Computed values

triclinic NaGeTe₂ (P1̄)
functional: an optimally tuned hybrid (PBE-based, with a spin-orbit correction)
calculated band gap indirectness (E_dir − E_g) from the optimally tuned hybrid: 0.07 eV

orthorhombic CaZnO₂ (Pmc2₁)
functional: an optimally tuned hybrid (PBE-based, with a spin-orbit correction)
calculated band gap indirectness (E_dir − E_g) from the optimally tuned hybrid: 0.02 eV